Simulation summary

formula & space group & theory & remark & result \\
\hline
Cu1 Sc1 Se2 & P3m1 & GGA-PBEsol & - & total magnetic moment 0.00 μB per formula unit \\
Ni9 Th1 Y2 & R$\bar{3}$m & r²SCAN & the magnetic order is undecided & total magnetic moment per formula unit 0.92 μB \\
In1 Mo4 Se8 & F$\bar{4}$3m & GGA-PBE & - & total spin moment 0.00 μB per formula unit \\
Br3 Cs1 V1 & P6$_{3}$/mmc & GGA-PBEsol & not the ground state & magnetic moment 3.0 μB/formula unit \\
Al1 Co2 Tm2 & Immm & r²SCAN & 4f moments left out & magnetic moment 0.00 μB per formula unit \\
CoB & Pnma & revPBE+D3 & - & total magnetic moment 0.00 μB per formula unit \\
Cu1 P15 & P$\bar{1}$ & r²SCAN & - & total spin moment 0.00 μB/formula unit \\
Be2 P2 Sr1 & I4/mcm & HSEsol & - & net moment 0.00 μB/formula unit \\
Ca2 Ir1 Li3 O6 & C2/m & r²SCAN & - & magnetic moment 2.00 μB/formula unit \\
As1 Hg1 P1 & P4$_{1}$2$_{1}$2 & r²SCAN & - & total magnetic moment 0.00 μB/formula unit \\
NbCo2Pb & Fm-3m & GGA-PBEsol & another spin order may be lower & total magnetic moment per formula unit 1.59 μB \\
Cu1 Fe1 Pd2 & P4/mmm & LDA & other calculations of this phase find no net moment & total magnetic moment per formula unit 3.48 μB \\
TaVMoS6 & P3m1 & rVV10 & another spin order may be lower & total magnetic moment per formula unit 0.89 μB \\
KBa2Ta3O10 & Amm2 & HSE06 & - & total magnetic moment 0.00 μB per formula unit \\
Cu5 Ir3 Ni2 & P$\bar{4}$ & GGA-PBE & - & net magnetic moment 0.00 μB/formula unit \\
Co1 Cr1 Ir1 Pb1 & F$\bar{4}$3m & GGA-PBE & another spin order may be lower & total spin moment 4.06 μB per formula unit \\
NbMn2Co3 & Cmmm & r²SCAN & - & net moment 10.10 μB/formula unit \\
GdSi & Pnma & r²SCAN & - & net moment 7.59 μB/formula unit \\
F6 Na2 O1 W1 & Cm & r2SCAN+U+rVV10 & - & magnetic moment 0.00 μB per formula unit \\
Ag1 O48 Si15 Zn16 & P1 & r²SCAN & - & net magnetic moment 3.00 μB per formula unit \\
Ba1 S4 Y2 & Pnma & r²SCAN & - & net moment per formula unit 0.00 μB \\
N1 Nb1 V2 & C222$_{1}$ & GGA-PBEsol & - & total spin moment 0.00 μB per formula unit \\
ilmenite-type LiAsO3 & R-3 & HSE06 & - & net magnetic moment 0.00 μB/formula unit \\
As1 S2 Sb2 & C2/m & r2SCAN+D4 & - & total spin moment 0.00 μB/formula unit \\